Calculated properties

When MgBe2TeO6 (space group R-3) is calculated with r²SCAN, the unit-cell volume (hexagonal axes) is 285.9 Å³ and the number of formula units Z is 3. When intermetallic MoAg (space group Cmmm) is calculated with MACE-MPA-0 (machine-learned potential), the conventional cell volume is 66.21 Å³ and the number of atoms in the cell is 4. When the lutetium tantalum bismuth oxide Lu2TaBiO8 (space group C2) is calculated with r²SCAN, the unit-cell volume (Z = 2) is 294.5 Å³. We ran r²SCAN+rVV10 on LiCrSi2O6 (space group C2/c) and found that its unit cell volume (Z = 4) is 404.0 Å³ and its volume per atom is 10.10 Å³. When SrSiN2 (space group Cmce) is calculated with r²SCAN, the unit-cell volume is 439.1 Å³ and the number of formula units Z is 8. We ran r²SCAN+D3(BJ) on W2VS3Se3 (space group Cm) and found that its cell volume V is 339.4 Å³ and its number of atoms in the cell is 18. When BaSrCeHfO6 (space group P-1) is calculated with r²SCAN, the unit cell volume (Z = 2) is 307.2 Å³. When the indium aluminum phosphide InAl4P5 (space group I-4) is calculated with r²SCAN+rVV10, the unit cell volume is 426.4 Å³ and the number of atoms in the cell is 20. We ran GFN1-xTB (tight binding) on the gallium aluminum arsenide Ga3AlAs4 (space group Pmm2) and found that its cell volume V is 187.3 Å³ and its number of formula units Z is 1. We ran rVV10 on BiO(IO3) (space group Pca21) and found that its volume of the conventional unit cell is 369.4 Å³ and its number of formula units Z is 4. We ran r²SCAN on the lanthanum zinc silicide La2ZnSi (space group P4/mmm) and found that its volume of the conventional unit cell (4 atoms) is 103.3 Å³. We ran r²SCAN+D3(BJ) on intermetallic Sc2Cu2Zn3 (space group C2/m) and found that its unit cell volume is 215.2 Å³ and its number of atoms in the cell is 14.